Computed values

Calculations on Y3Pd2Si3 (space group Cmcm) with r2SCAN+SOC (remark: The undoped crystal's own electrons and holes change the coefficient by 10 μV/K or more up to 10²¹ per cm³ at 300 K, up to 10²¹ at 600 K and up to 10²¹ at 900 K, and the second set's often at heavier doping and lower temperature too. Those values hang on the overlap, and on giving electrons and holes the same relaxation time. HSE06 gives these bands no gap) yield a c-axis Seebeck coefficient αc (undoped, T = 300 K) of -3 μV/K.

Calculations on Ba3MgGe2 (space group Ibam) with r2SCAN+SOC (remark: The undoped crystal's own electrons and holes change the coefficient by 10 μV/K or more up to 10¹⁹ per cm³ at 600 K and up to 10²⁰ at 900 K, and the second set's often at heavier doping and lower temperature too. Those values, of which some even have their sign reversed, hang on the gap, and on giving electrons and holes the same relaxation time. r2SCAN usually makes a gap too narrow. HSE06 gives these bands a gap of 0.46 eV) yield a S (undoped, 300 K) of -174 μV/K, a S (undoped, 600 K) of -111 μV/K and a S (undoped, 900 K) of -94 μV/K.

Calculations on AsTeS2 (space group P1) with HSE06+SOC yield a Seebeck coefficient S of the undoped material in its most conductive direction at 900 K of -328 μV/K and a thermopower S at 900 K (undoped, direction of second-highest electrical conductivity) of -309 μV/K.

With r2SCAN+U+SOC, we obtain for CdI2-type NiO2 (remark: The undoped crystal's own electrons and holes change the coefficient by 10 μV/K or more up to 10¹⁸ per cm³ at 900 K, and the second set's often at heavier doping and lower temperature too. Those values hang on the gap, and on giving electrons and holes the same relaxation time. HSE06 gives these bands a gap of 2.48 eV) a S (undoped, 900 K) of -404 μV/K.

Calculations on LaAgSb2 (space group P4/nmm) with r2SCAN+SOC (remark: The undoped crystal's own electrons and holes change the coefficient by 10 μV/K or more up to 10²¹ per cm³ at 300 K, up to 10²¹ at 600 K and up to 10²¹ at 900 K, and the second set's often at heavier doping and lower temperature too. Those values, of which some even have their sign reversed, hang on the overlap, and on giving electrons and holes the same relaxation time. r2SCAN can close a real gap) yield a c-axis Seebeck coefficient αc (undoped, T = 300 K) of 13 μV/K.

With HSE06+SOC, we obtain for CaCuSb (space group P63/mmc) a S (undoped, 300 K) of 44 μV/K, a S (undoped, 600 K) of 5 μV/K and a S (undoped, 900 K) of -2 μV/K.

With r2SCAN+SOC, we obtain for BiCuOTe (space group P4/nmm) (remark: The undoped crystal's own electrons and holes change the coefficient by 10 μV/K or more up to 10²⁰ per cm³ at 300 K, up to 10²⁰ at 600 K and up to 10²¹ at 900 K, and the second set's often at heavier doping and lower temperature too. Those values, of which some even have their sign reversed, hang on the overlap, and on giving electrons and holes the same relaxation time. r2SCAN can close a real gap. HSE06 gives these bands a gap of 0.20 eV) a Seebeck coefficient Sa of the undoped material at room temperature of 23 μV/K, a Seebeck coefficient Sa of the undoped material at 600 K of 9 μV/K, a c-axis Seebeck coefficient αc (undoped, T = 300 K) of -45 μV/K, a c-axis Seebeck coefficient αc (undoped, T = 600 K) of -95 μV/K and a c-axis Seebeck coefficient αc (undoped, T = 900 K) of -114 μV/K.

With r2SCAN+SOC, we obtain for beta-PtO2 (remark: The undoped crystal's own electrons and holes change the coefficient by 10 μV/K or more up to 10¹⁸ per cm³ at 600 K and up to 10²⁰ at 900 K, and the second set's often at heavier doping and lower temperature too. Those values, of which some even have their sign reversed, hang on the gap, and on giving electrons and holes the same relaxation time. r2SCAN usually makes a gap too narrow. HSE06 gives these bands a gap of 2.04 eV) a Seebeck coefficient Sa of the undoped material at 600 K of 9 μV/K, a Seebeck coefficient Sa of the undoped material at 900 K of -51 μV/K, a Seebeck coefficient along b at zero doping and T = 600 K of 164 μV/K, a Seebeck coefficient along b at zero doping and T = 900 K of -33 μV/K, a c-axis Seebeck coefficient αc (undoped, T = 600 K) of -232 μV/K and a c-axis Seebeck coefficient αc (undoped, T = 900 K) of -263 μV/K.

With HSE06+SOC, we obtain for Pd5ZnSe (space group P4/mmm) a S (undoped, 300 K) of 12 μV/K, a S (undoped, 600 K) of 24 μV/K and a S (undoped, 900 K) of 34 μV/K.

Calculations on Ba3SbBO3 (space group P63/mmc) with r2SCAN+SOC yield a Seebeck coefficient Sa of the undoped material at 900 K of -670 μV/K.

With r2SCAN+SOC, we obtain for Ag3PS4 (space group Pmn21) a Seebeck coefficient Sa of the undoped material at 900 K of -488 μV/K, a Seebeck coefficient along b at zero doping and T = 900 K of -715 μV/K and a c-axis Seebeck coefficient αc (undoped, T = 900 K) of -777 μV/K.

Calculations on SrP (space group P-62m) with r2SCAN+SOC (remark: The undoped crystal's own electrons and holes change the coefficient by 10 μV/K or more up to 10¹⁹ per cm³ at 900 K, and the second set's often at heavier doping and lower temperature too. Those values hang on the gap, and on giving electrons and holes the same relaxation time. r2SCAN usually makes a gap too narrow. HSE06 gives these bands a gap of 1.12 eV) yield a Seebeck coefficient Sa of the undoped material at 600 K of 194 μV/K, a Seebeck coefficient Sa of the undoped material at 900 K of 186 μV/K, a c-axis Seebeck coefficient αc (undoped, T = 600 K) of -421 μV/K and a c-axis Seebeck coefficient αc (undoped, T = 900 K) of -327 μV/K.

Calculations on In2GeS (space group I-42d) with HSE06+SOC yield a Seebeck coefficient Sa of the undoped material at 600 K of -458 μV/K, a Seebeck coefficient Sa of the undoped material at 900 K of -290 μV/K, a c-axis Seebeck coefficient αc (undoped, T = 600 K) of -450 μV/K and a c-axis Seebeck coefficient αc (undoped, T = 900 K) of -279 μV/K.

With r2SCAN+SOC, we obtain for SrPtGeO5 (space group C2/c) (remark: The undoped crystal's own electrons and holes change the coefficient by 10 μV/K or more up to 10¹⁹ per cm³ at 600 K and up to 10²⁰ at 900 K, and the second set's often at heavier doping and lower temperature too. Those values, of which some even have their sign reversed, hang on the gap, and on giving electrons and holes the same relaxation time. r2SCAN usually makes a gap too narrow. HSE06 gives these bands a gap of 1.90 eV) a S (undoped, 600 K) of -148 μV/K and a S (undoped, 900 K) of -79 μV/K.

Calculations on BiRuTe (space group P21/c) with r2SCAN+SOC (remark: The undoped crystal's own electrons and holes change the coefficient by 10 μV/K or more up to 10¹⁹ per cm³ at 600 K and up to 10²⁰ at 900 K, and the second set's often at heavier doping and lower temperature too. Those values, of which some even have their sign reversed, hang on the gap, and on giving electrons and holes the same relaxation time. r2SCAN usually makes a gap too narrow. HSE06 gives these bands a gap of 0.76 eV) yield a S (undoped, 300 K) of -4 μV/K, a S (undoped, 600 K) of -54 μV/K and a S (undoped, 900 K) of -63 μV/K.

Calculations on InSbSe (space group Cm) with r2SCAN+SOC yield a Seebeck coefficient S of the undoped material in its most conductive direction at 600 K of -274 μV/K, a Seebeck coefficient S of the undoped material in its most conductive direction at 900 K of -232 μV/K, a thermopower S at 600 K (undoped, direction of second-highest electrical conductivity) of -319 μV/K, a thermopower S at 900 K (undoped, direction of second-highest electrical conductivity) of -528 μV/K, an undoped Seebeck coefficient along the third-best conducting direction at 600 K of -760 μV/K and an undoped Seebeck coefficient along the third-best conducting direction at 900 K of -215 μV/K.